Simulation summary

Formula, Space group, Functional, Cell volume (Z = 1) [Å³]
Ba3Sc2Te2O12, P-4m2, r²SCAN, 266.8